First-principles data

BaNi2Si [Pmmn, #59] was studied in PBEsol, where its DOS near E_F (about ±0.2 eV) equals 0.480 states/eV per atom.
Within r²SCAN+rVV10 with HSE06 band edges, Pb(100) deposited on SmSF(001) (remark: this method failed a lab check: a barrier's change between two metals on one substrate; 4f levels left out) is found to have an E_c − E_F at the interface of -0.0718 eV and an E_F − E_v at the interface of 2.11 eV.
Ag3(PO4)2 [P1, #1] was studied in r²SCAN, where its K_0 equals 48 GPa.
Within r²SCAN, La3Rh4Bi2Sb2 [P-3m1, #164] is found to have an absorptive part ε_2 of the interband dielectric function averaged from 800 to 2500 nm of 28.